DFT results

According to DFT-r2SCAN, half-Heusler MgAuSn has a transparency bandwidth above the lowest plasmon energy of 0.00 eV, a width of the photon-energy interval showing hyperbolic behaviour of 0.00 eV, a CIELAB chroma of 42, a perceptual lightness L* of 59, an a* of 39 and a CIE b* of -15.
According to DFT-r2SCAN, Ca1 H6 Ni2 Sr1 (#129) has a transparency bandwidth above the lowest plasmon energy of 0.00 eV, a width of the photon-energy interval showing hyperbolic behaviour of 0.00 eV, a CIELAB chroma of 8, a perceptual lightness L* of 49, an a* of 1 and a CIE b* of -8.